Simulation summary

Task: estimate the r2SCAN meta-GGA result for Co2 Ge1 Ti1 (#131).
Answer: unit cell volume (16 atoms) 200.3 Å³ and volume per atom 12.52 Å³

Task: estimate the r2SCAN meta-GGA result for Cd3 Mg1 S1 Te3 (#6).
Answer: unit cell volume 256.8 Å³ and number of formula units Z 1

Task: estimate the r²SCAN+rVV10 result for As2 Ca1 Cs2 Mg1 (#115).
Answer: unit cell volume (6 atoms) 198.7 Å³

Q: What does r²SCANh give for ordered Mg0.75Zn0.25S (#215)?
A: The unit cell volume is 174.7 Å³ and the number of atoms in the cell is 8.